DFT results

* Co2IrAl3 [P4/mmm]: r2SCAN meta-GGA total magnetic moment per atom 0.0 Bohr magnetons per atom
* L12 Ni3Pt [Pm-3m]: r2SCAN meta-GGA total magnetic moment per atom 0.7 Bohr magnetons per atom [experiment: saturation moment per atom = 0.415 μB (Cu3Au type, 0 K, ordered state)]